PdPtCu₂O₄ (palladium platinum copper oxide) (P2/m, #10) / LDA / cell volume (8 atoms): 84.55 Å³
Sr₄Ga₂HfWO₁₂ (P4/m, #83) / r2SCAN / unit cell volume (20 atoms): 248.0 Å³
2H-aluminium nitride / LDA / unit cell volume: 40.84 Å³ / number of atoms in the cell: 4 / volume per atom: 10.21 Å³
LiPbF₃ (lithium lead fluoride) (Pm3̄m, #221) / PET-MAD-S 1.6 (machine-learned potential) / unit-cell volume (Z = 1): 57.94 Å³